First-principles data

At the HSE06 with spin-orbit coupling where it matters, averaged at 300 K, over all directions level, Cu<sub>2</sub>CdSiSe<sub>4</sub> (Pmn2<sub>1</sub>) shows a HSE06 mean hole effective mass m<sub>h</sub>* of 0.76 m_0.